Within DFT-r2SCAN, barium indate (Ba₂In₂O₅) (P2₁/c) is found to have an avg. NN distance at the In site (4 neighbors) of 2.050 angstrom.